Simulation summary

At the r²SCAN+U level, Bi3V16O32 in P1, no. 1 shows a stiffness matrix element C45 of 2.6 GPa, a stiffness matrix element C46 of -14.1 GPa and a stiffness matrix element C56 of 16.4 GPa.

At the DFT (r2SCAN) level, Hf3ZrBN3 in Pm-3m, no. 221 shows a stiffness matrix element C11 of 514 GPa, a stiffness matrix element C12 of 112 GPa and a stiffness matrix element C44 of 160 GPa.

At the r²SCAN+rVV10 level, C12H6N2O2S2 in P21/c shows a stiffness matrix element C11 of 23.3 GPa, a stiffness matrix element C12 of 9.1 GPa, a stiffness matrix element C13 of 18.7 GPa, a stiffness matrix element C22 of 20.7 GPa, a stiffness matrix element C23 of 13.4 GPa and a stiffness matrix element C33 of 47.7 GPa.

At the DFT (r2SCAN) level, SmOs4B4 in P4_2/n, no. 86 shows a stiffness matrix element C16 of 17.4 GPa.

At the DFT (r2SCAN) level, CaLa2Co2 in Cmmm shows a stiffness matrix element C11 of 59.5 GPa, a stiffness matrix element C12 of 19.6 GPa, a stiffness matrix element C13 of 19.6 GPa, a stiffness matrix element C22 of 22.7 GPa, a stiffness matrix element C23 of 16.8 GPa and a stiffness matrix element C33 of 55.6 GPa.

At the DFT (r2SCAN) level, Mg2TiRh5B2 in P4/mbm shows a stiffness matrix element C11 of 309 GPa, a stiffness matrix element C12 of 153 GPa, a stiffness matrix element C13 of 121 GPa, a stiffness matrix element C33 of 405 GPa, a stiffness matrix element C44 of 90.4 GPa and a stiffness matrix element C66 of 94.5 GPa.

At the DFT (r2SCAN) level, Ti6Pd5Al in Immm, no. 71 shows a stiffness matrix element C44 of 81.2 GPa, a stiffness matrix element C55 of 88.8 GPa and a stiffness matrix element C66 of 82.6 GPa.

At the DFT (r2SCAN) level, SmRuGe in P4/nmm, no. 129 shows a stiffness matrix element C11 of 187 GPa, a stiffness matrix element C12 of 65.1 GPa, a stiffness matrix element C13 of 61.0 GPa, a stiffness matrix element C33 of 132 GPa, a stiffness matrix element C44 of 32.9 GPa and a stiffness matrix element C66 of 96.2 GPa.

According to DFT (r2SCAN), Sc2CuAu3 in P4mm, no. 99 has a stiffness matrix element C11 of 159 GPa, a stiffness matrix element C12 of 112 GPa, a stiffness matrix element C13 of 93.1 GPa, a stiffness matrix element C33 of 235 GPa, a stiffness matrix element C44 of 51.1 GPa and a stiffness matrix element C66 of 92.7 GPa.

According to r²SCAN+rVV10, C16H8Cl3Cu2N4S4Se4 in P-1, no. 2 has a stiffness matrix element C44 of 16.8 GPa, a stiffness matrix element C55 of 4.6 GPa, a stiffness matrix element C66 of 3.6 GPa, a stiffness matrix element C14 of -0.3 GPa, a stiffness matrix element C15 of 1.8 GPa and a stiffness matrix element C16 of -0.3 GPa.

At the DFT (r2SCAN) level, Ca2MoO5 in C2, no. 5 shows a stiffness matrix element C46 of -1.6 GPa.

According to DFT (r2SCAN), CuZn2F6 in P2_1/c, no. 14 has a stiffness matrix element C46 of 5.1 GPa.